Compound; Space group; Theory; Result
BiCuSF₂; #63; r²SCAN; "electronic permittivity 5.56; ionic permittivity 51.0; refractive index 2.36; birefringence 0.205; reflectance below the gap 0.163; electronic polarisability 12.7 Å³ per formula unit"
orthorhombic Ru₂Si₃; -; r²SCAN; "electronic permittivity 18.7; ionic permittivity 43.1; refractive index 4.32; birefringence 0.225; reflectance below the gap 0.390; electronic polarisability 14.0 Å³ per formula unit"
CaNi₂F₆; #162; HSE; "electronic permittivity 2.21; refractive index 1.49; birefringence 0.036; reflectance below the gap 0.038; electronic polarisability 7.83 Å³ per formula unit"
LaPS₄; #11; HSE; "electronic permittivity 4.73; refractive index 2.17; birefringence 0.271; reflectance below the gap 0.137; electronic polarisability 19.9 Å³ per formula unit"
Er(SeO₃)F; #14; r²SCAN; "electronic permittivity 3.42; ionic permittivity 6.99; refractive index 1.85; birefringence 0.149; reflectance below the gap 0.089; electronic polarisability 8.37 Å³ per formula unit"
Mg₃Nb₂O₈; #64; r²SCAN; "electronic permittivity 3.41; ionic permittivity 5.05; refractive index 1.85; birefringence 0.017; reflectance below the gap 0.088; electronic polarisability 16.5 Å³ per formula unit"
EuB4O7; Pmn21; HSE; "electronic permittivity 3.16; refractive index 1.78; birefringence 0.002; reflectance below the gap 0.078; electronic polarisability 10.1 Å³ per formula unit"
Mn3CrO6; R-3; HSE; "electronic permittivity 6.08; refractive index 2.47; birefringence 0.054; reflectance below the gap 0.179; electronic polarisability 15.4 Å³ per formula unit"